First-principles data

Formula & Space group & Theory & Result \\
\hline
Th7C3O2 & Immm & r²SCAN & unit cell volume 508.3 Å³; number of formula units Z 2 \\
hexagonal SrTa4O11 & P6_322 & HSE & unit cell volume (Z = 2) 418.2 Å³ \\